r2SCAN meta-GGA gives Mg3Si9B36C in R3m (absolute temperature 600 K) a CV of 3.48 MJ/(m³ K).
HISS gives IrGaGe in F-43m (at the lattice parameters of CoGaGe) a mean density of states in a window of roughly ±0.2 eV centred on EF of 0.341 states/eV per atom and a Fermi velocity averaged over the Fermi surface of 10.95 10⁵ m/s.